crystal & symmetry & case & method & remark & result \\
\hline
Ag2GaS3 & Cc & P substituting for S (site 3 of 3), 1 in 24 & DFT-PBEsol & - & density of states within about 0.4 eV of the Fermi level 0.503 states/eV per atom \\
TaTiCo$_2$ & #123 & 1 + 1 superlattice & DFT-r2SCAN & - & density of states within about 0.4 eV of the Fermi level 0.661 states/eV per atom; spin polarisation near the Fermi level 71.66 %; largest spin moment on one atom 1.561 μB \\
Zr8IrPt15Ag8 & I-4m2 & - & optB88-vdW & - & density of states within about 0.4 eV of the Fermi level 0.374 states/eV per atom \\
Nb$_3$Mo$_2$VC$_2$N$_4$ & #8 & - & r2SCAN+rVV10 & - & density of states within about 0.4 eV of the Fermi level 0.383 states/eV per atom \\
Ca$_2$Zn$_4$Ga$_3$Si & #115 & - & HISS & - & density of states within about 0.4 eV of the Fermi level 0.245 states/eV per atom \\
B2 uranium arsenide & - & neutral point defect $\mathrm{V_{U}}$, 32-atom cell & DFT-PBEsol & - & density of states within about 0.4 eV of the Fermi level 2.099 states/eV per atom; spin polarisation near the Fermi level 76.66 %; net spin moment of the cell 37.63 μB; largest spin moment on one atom 2.114 μB \\
AuSnSb & #216 & neutral point defect $\mathrm{Cu_{i}}$, 24-atom cell & DFT-PBEsol & - & density of states within about 0.4 eV of the Fermi level 0.364 states/eV per atom \\
Ca$_2$Au$_4$Ga$_3$Sn & #115 & neutral point defect $\mathrm{V_{Ca}}$, 30-atom cell & DFT-PBEsol & doubtful: it relaxed to a cell whose proportions differ from the given one's by over 8% & density of states within about 0.4 eV of the Fermi level 0.403 states/eV per atom \\
Ba4Sr6PdPt & Pmmm & 1 + 1 superlattice & MS-PBEl & - & density of states within about 0.4 eV of the Fermi level 0.999 states/eV per atom \\
CaCu$_2$Si & #194 & point defect $\mathrm{Ag_{Cu}}$, 1 in 16 & DFT-r2SCAN & doubtful & density of states within about 0.4 eV of the Fermi level 0.315 states/eV per atom \\
WCo2Ni & P4/mmm & Ag substituting for Ni, 1 in 8 & DFT-r2SCAN & doubtful: the average over energy may be far from the value at the Fermi level itself, and can even change the other way & density of states within about 0.4 eV of the Fermi level 0.877 states/eV per atom \\
PdAl$_2$ & #225 & point defect $\mathrm{Pt_{Pd}}$, 25% Pt & HSEsol & doubtful & density of states within about 0.4 eV of the Fermi level 0.275 states/eV per atom \\
Ba$_2$AgO$_4$ & #69 & - & DFT-r2SCAN & - & density of states within about 0.4 eV of the Fermi level 0.255 states/eV per atom \\
Sc$_4$BiS$_2$ & #11 & neutral point defect $\mathrm{Bi_{Sc}}$ (4-fold site), 28-atom cell & DFT-HSE06 & - & density of states within about 0.4 eV of the Fermi level 0.404 states/eV per atom \\
MgHf$_4$S$_8$ & #12 & neutral point defect $\mathrm{V_{Hf}}$ (site 2 of 2), 26-atom cell & DFT-PBEsol & - & density of states within about 0.4 eV of the Fermi level 0.054 states/eV per atom \\
SrLaRu$_2$Ge$_2$ & #99 & point defect $\mathrm{Hf_{La}}$, 1 in 4 & DFT-PBEsol & - & density of states within about 0.4 eV of the Fermi level 0.663 states/eV per atom \\
Nb$_2$W$_2$S$_5$Se$_3$ & #8 & neutral point defect $\mathrm{V_{S}}$ (site 5 of 5), 24-atom cell & rev-vdW-DF2 & doubtful: the average over energy may be far from the value at the Fermi level itself, and can even change the other way & density of states within about 0.4 eV of the Fermi level 0.235 states/eV per atom \\
Hf$_3$Zr$_3$CN$_5$ & #25 & neutral point defect $\mathrm{O_{i}}$, 24-atom cell & SCAN & - & density of states within about 0.4 eV of the Fermi level 0.234 states/eV per atom \\
PdNi$_7$ & #166 & point defect $\mathrm{Cu_{Ni}}$ (site 3 of 4), 14.3% Cu & DFT-PBEsol & - & density of states within about 0.4 eV of the Fermi level 1.409 states/eV per atom; spin polarisation near the Fermi level -58.59 %; net spin moment of the cell 3.829 μB; largest spin moment on one atom 0.715 μB \\
Ca2Al2Ga2SnGe & Cmmm & 1 + 1 superlattice & DFT-HSE06 & - & density of states within about 0.4 eV of the Fermi level 0.342 states/eV per atom \\
RaAs$_3$ & #12 & - & MS0 & - & density of states within about 0.4 eV of the Fermi level 0.074 states/eV per atom \\
PdAu7 & Fm-3m & Ag substituting for Au (next to 12 Au), 3.57% Ag & OFR2 & doubtful: the k-mesh, or the interpolation on it, may be too coarse & density of states within about 0.4 eV of the Fermi level 0.280 states/eV per atom \\
Y4Au3Al & Pmm2 & neutral Y vacancy (next to 4 Al and 3 Au), 32-atom cell & DFT-HSE06 & - & density of states within about 0.4 eV of the Fermi level 0.642 states/eV per atom \\
Fe3AlSiGe & Pmma & 2 + 2 superlattice & DFT-PBEsol & - & density of states within about 0.4 eV of the Fermi level 0.705 states/eV per atom \\
Au3In & Pm-3m & - & DFT-PBEsol & - & density of states within about 0.4 eV of the Fermi level 0.325 states/eV per atom; highest zone-centre vibration of the computed cell 147.1 cm⁻¹ \\
Ba$_2$Mg$_4$Ni$_2$ZnCd & #99 & - & DFT-r2SCAN & doubtful & density of states within about 0.4 eV of the Fermi level 0.638 states/eV per atom \\
Nb$_2$CuZn$_3$ & #194 & point defect $\mathrm{Al_{Zn}}$, 1 in 18 & N12 & - & density of states within about 0.4 eV of the Fermi level 0.865 states/eV per atom \\
Ag$_3$Rh$_3$Ir$_6$Al$_4$ & #8 & - & vdW-DF2 & - & density of states within about 0.4 eV of the Fermi level 0.858 states/eV per atom \\
ordered PtSe$_{1.6}$Te$_{0.4}$ & #156 & point defect $\mathrm{Sb_{Se}}$ (site 5 of 8), 1 in 24 & r2SCAN+D3(BJ) & - & density of states within about 0.4 eV of the Fermi level 0.270 states/eV per atom \\
CoNi$_6$Sb & #123 & neutral point defect $\mathrm{Ni_{Co}}$, 32-atom cell & DFT-PBEsol & - & density of states within about 0.4 eV of the Fermi level 1.210 states/eV per atom; spin polarisation near the Fermi level -52.28 %; net spin moment of the cell 15.1 μB; largest spin moment on one atom 1.915 μB \\
C15 Laves phase TaV$_2$ & - & point defect $\mathrm{Au_{V}}$, 1 in 16 & r2SCAN+SOC & - & density of states within about 0.4 eV of the Fermi level 0.700 states/eV per atom \\
SrCuO2 & Cmcm & Mg substituting for Cu, 1 in 8 & DFT-r2SCAN & - & density of states within about 0.4 eV of the Fermi level 0.209 states/eV per atom \\